First-principles data

## Zr<sub>2</sub>Pd<sub>4</sub>GaAl (space group P-3m1)
r2SCAN results
⟨V<sub>Bader</sub>⟩(Zr): 14.1 Å³
⟨V<sub>Bader</sub>⟩(Pd): 21.2 Å³
⟨V<sub>Bader</sub>⟩(Ga): 14.8 Å³
⟨V<sub>Bader</sub>⟩(Al): 8.6 Å³

## Pd<sub>2</sub>AuF<sub>11</sub> (space group Ibam)
r²SCAN+rVV10 results
computed electronic band gap of a single layer: 1.18 eV
computed energy gap of an isolated layer including spin–orbit effects: 1.12 eV